DFT results

According to r2SCAN+rVV10, triclinic RbTlCuBr6 (P1) has an electron DOS mass m_de of 8.8 m_e, a N_c at 300 K of 6.5e+20 cm^-3, a CB1–CB2 separation within the CBM spin channel of 0.40 eV, a hole effective mass m_h* of 9.9 m_e, a hole DOS mass m_dh of 7.5 m_e and an effective density of states at the valence band edge at 300 K of 5.2e+20 cm^-3. According to r2SCAN, triclinic Ca2MnN3 (P-1) has an electron DOS mass m_de of 4.9 m_e, a N_c at 300 K of 2.7e+20 cm^-3, a CB1–CB2 separation within the CBM spin channel of 0.09 eV, a hole effective mass m_h* of 2.4 m_e, a hole DOS mass m_dh of 4.3 m_e and an effective density of states at the valence band edge at 300 K of 2.2e+20 cm^-3. At the r2SCAN+rVV10 level, triclinic TlC6OF5 (P-1) shows an electron DOS mass m_de of 0.71 m_e, a N_c at 300 K of 1.5e+19 cm^-3, an energy separation between the two lowest conduction bands of 0.47 eV, a hole effective mass m_h* of 6.8 m_e, a hole DOS mass m_dh of 4.9 m_e and an effective density of states at the valence band edge at 300 K of 2.7e+20 cm^-3. At the r2SCAN level, orthorhombic CsRbAl2As2O7 (Imm2) shows an electron DOS mass m_de of 1.9 m_e, a N_c at 300 K of 6.7e+19 cm^-3, an energy separation between the two lowest conduction bands of 0.93 eV, a hole effective mass m_h* of 3.4 m_e, a hole DOS mass m_dh of 8.0 m_e and an effective density of states at the valence band edge at 300 K of 5.7e+20 cm^-3. According to r2SCAN+rVV10, monoclinic Li2Tl2PaSe4 (C2/m) has an electron DOS mass m_de of 9.7 m_e, a N_c at 300 K of 7.5e+20 cm^-3, a CB1–CB2 separation within the CBM spin channel of 0.00 eV, a hole DOS mass m_dh of 21 m_e, an effective density of states at the valence band edge at 300 K of 2.4e+21 cm^-3 and an energy separation to the next valence band of the same spin of 1.21 eV. According to r2SCAN+U+rVV10, monoclinic LiTlMnCl4 (P21/m) has an electron DOS mass m_de of 2.4 m_e, a N_c at 300 K of 9.3e+19 cm^-3, a CB1–CB2 separation within the CBM spin channel of 0.04 eV, a hole effective mass m_h* of 3.0 m_e, a hole DOS mass m_dh of 4.7 m_e and an effective density of states at the valence band edge at 300 K of 2.5e+20 cm^-3. According to r2SCAN+rVV10, monoclinic Tl2Sn2S5 (C2/c) has an electron DOS mass m_de of 1.7 m_e, a N_c at 300 K of 5.6e+19 cm^-3, an energy separation between the two lowest conduction bands of 0.17 eV, a hole effective mass m_h* of 1.0 m_e, a hole DOS mass m_dh of 2.9 m_e and an effective density of states at the valence band edge at 300 K of 1.2e+20 cm^-3. According to r2SCAN+rVV10, triclinic CuC10N2H8Br4 (P-1) has an electron DOS mass m_de of 7.7 m_e, a N_c at 300 K of 5.4e+20 cm^-3, a CB1–CB2 separation within the CBM spin channel of 1.37 eV, a separation between E_c↑ and E_c↓ of 1.38 eV, a hole effective mass m_h* of 24 m_e and a hole DOS mass m_dh of 8.6 m_e.